Simulation summary

| formula | method | strongest Raman line [cm-1] | strongest Raman line percent of area | strongest Raman line efficiency [×10⁻⁹ per cm per sr] | total Raman efficiency [×10⁻⁹ per cm per sr] | mean electronic permittivity |
|---|---|---|---|---|---|---|
| wurtzite lanthanum nitride | DFT-r2SCAN | 322 | 76 | 3100 | 4100 | 6.55 |